When cubic NbN (niobium(III) nitride) (Fm-3m) is calculated with DFT-LDA, the unit cell volume is 83.23 Å³ and the number of atoms in the cell is 8.